With r²SCAN+rVV10, we obtain for C26H16N2S2 (P-1, triclinic) a unit cell volume (Z = 1) of 451.3 Å³ and a volume per atom of 9.810 Å³. Calculations on SnSSe (P-3m1, trigonal) with rev-vdW-DF2 yield a unit cell volume (Z = 2) of 146.5 Å³.